Calculated properties

At the PET-OMat-S (machine-learned potential) level, TiNb5Si3 in R3 shows a conventional cell volume (hexagonal axes, Z = 3) of 476.9 Å³.